Computed values

r²SCAN+rVV10 with HSE06 band edges gives PbSe(111) (Fm-3m) on a Zn2SiO4(21-31) (R-3) substrate a valence-band edge of the film above that of the substrate of 3.31 eV. r²SCAN+rVV10 predicts that rhombohedral Cs8H3Br4Cl in R-3m has a heat of formation of -1.39 eV/atom. r2SCAN meta-GGA gives orthorhombic RhPtGe2 in Pmn21 (remark: metallic, and in good metals electrons carry most of the heat) a B/G of 2.12, a compressional wave velocity of 4.89 km s⁻¹, a transverse speed of sound of 2.63 km s⁻¹, an average speed of sound of 2.94 km s⁻¹, a Debye temperature TD of 350 K and a minimum phonon thermal conductivity of 0.90 W m-1 K-1. r2SCAN meta-GGA predicts that La-site Nb (NbLa) in a-La–O (40 at.% La and 60 at.% O) (mean over sites) (remark: the same calculation in HSE06 failed its lab check; a learned potential made the glass) has a (+2/+1) level relative to the valence band maximum of 3.07 eV, a (+1/0) level relative to the valence band maximum of 3.09 eV, a (0/-1) level relative to the valence band maximum of 3.42 eV, a (+2/0) level relative to the valence band maximum of 3.08 eV and a (+1/-1) level relative to the valence band maximum of 3.25 eV.